monoclinic In3AlNAs3 (Cm) / HSE06 hybrid DFT / volume of the unit cell 371.3 Å³ / number of atoms in the cell 16
tetragonal FePt4Pd4 (I4/mmm) / EAM (force field) / unit cell volume 257.1 Å³ / number of formula units Z 2
rhombohedral Ni6Zn8Ga (R-3) / r2SCAN meta-GGA / volume of the conventional unit cell (hexagonal axes) 604.5 Å³ / number of formula units Z 3 / volume per atom 13.43 Å³
tetragonal BaIn2Te4 (P4/nbm) / PET-OMAD-S (machine-learned potential) / volume of the conventional unit cell 508.4 Å³ / number of formula units Z 2 / volume per atom 36.31 Å³
tetragonal Cs2AuPCl6 (P4/mmm) / DFT (PBEsol) / volume of the conventional unit cell (Z = 1) 265.2 Å³
TiCdMg2 (P4/mmm) / HSE06 hybrid DFT / unit cell volume 78.67 Å³ / number of atoms in the cell 4
hexagonal close-packed zirconium / optB88-vdW / cell volume 46.85 Å³ / number of atoms in the cell 2
orthorhombic PbZrO4 (P21212) / r2SCANh / unit cell volume (Z = 2) 152.9 Å³ / volume per atom 12.74 Å³
Mn4Ta2O9 (P-3c1) / r2SCAN+U / unit-cell volume (Z = 2) 352.2 Å³ / volume per atom 11.74 Å³
Ag4Sb (C2/m) / r2SCAN meta-GGA / unit-cell volume 189.9 Å³ / number of formula units Z 2
orthorhombic Mg2VO3 (Immm) / PET-OMat-S+D3(BJ) (machine-learned potential) / cell volume V (12 atoms) 117.1 Å³
rhombohedral Y6TeO12 (R-3) / r2SCAN+rVV10 / volume of the conventional unit cell (hexagonal axes, Z = 3) 767.2 Å³
YF3 (Pm-3m) / r2SCAN meta-GGA / conventional cell volume 82.31 Å³ / number of atoms in the cell 4
half-Heusler LuPdSb (F-43m) / PET-OMAD-S (machine-learned potential) / cell volume (Z = 4) 267.7 Å³
trigonal cadmium(II) oxide (CdO) (P3m1) / rev-vdW-DF2 / volume of the unit cell 166.9 Å³ / number of formula units Z 5 / volume per atom 16.69 Å³
tetragonal chromium tantalate (CrTaO4) (I41md) / DFT (PBEsol) / unit cell volume 257.8 Å³ / number of atoms in the cell 24 / volume per atom 10.74 Å³
orthorhombic W2IrRh5 (Amm2) / PET-OMAD-S (machine-learned potential) / volume of the conventional unit cell 223.0 Å³ / number of atoms in the cell 16
orthorhombic tantala (Ta2O5) (Pmmn) / MACE-MPA-0+D3(BJ) (machine-learned potential) (remark: doubtful) / unit-cell volume (Z = 2) 196.7 Å³
monoclinic Hg2PdF8 (C2/m) / r2SCAN meta-GGA / unit-cell volume 304.3 Å³ / number of formula units Z 2
monoclinic Sc6Te2Se (C2/m) / r2SCAN meta-GGA / unit cell volume 410.2 Å³ / number of formula units Z 2
trigonal VO(BO3) (P3m1) / DFT (PBE) / conventional cell volume 123.2 Å³ / number of formula units Z 1 / volume per atom 20.54 Å³
Ti3GaC2 (P63/mmc) / r2SCAN meta-GGA / unit cell volume (Z = 2) 149.8 Å³
RuPd5Pt3 (Imm2) / DFT (PBEsol) (remark: doubtful: the cells may be in different spin or electronic states, so their differences needn't come from the stated change) / volume of the unit cell 262.3 Å³ / number of formula units Z 2
orthorhombic NiMn3Ge4O16 (Immm) / r2SCAN+U / unit cell volume 442.6 Å³ / number of formula units Z 2
trigonal BiPdSbO6 (P312) / r2SCAN meta-GGA / unit-cell volume 118.9 Å³ / number of atoms in the cell 9 / volume per atom 13.21 Å³
orthorhombic LiAcPu2N4 (Cmcm) / r2SCAN meta-GGA / unit-cell volume (32 atoms) 471.7 Å³
CdZn2HgS4 (I-4) / DFT (PBEsol) / volume of the conventional unit cell 351.2 Å³ / number of formula units Z 2 / volume per atom 21.95 Å³
tetragonal Fe4Ni5 (I4/mmm) / EAM (force field) / unit cell volume (18 atoms) 188.7 Å³ / volume per atom 10.48 Å³
NaCl-type cerium mononitride / r2SCAN meta-GGA / unit-cell volume (Z = 4) 131.1 Å³
hexagonal NbMo2Se4Te2 (P-6m2) / SCAN+rVV10 / cell volume V (9 atoms) 208.1 Å³ / volume per atom 23.12 Å³
monoclinic BaYbFe4O7 (P21) / r2SCAN+U / unit-cell volume (26 atoms) 357.2 Å³ / volume per atom 13.74 Å³
tetragonal NbTaC2 (P4/mmm) / DFT (PBE) / cell volume (4 atoms) 44.90 Å³ / volume per atom 11.23 Å³